ordered Mg<sub>0.7</sub>Zn<sub>0.3</sub>O (#65) by derived from a search for surface states (r2SCAN) (remark: may differ on a face or cut of like energy) → share of the crystal's semilocal gap that the face keeps 76 %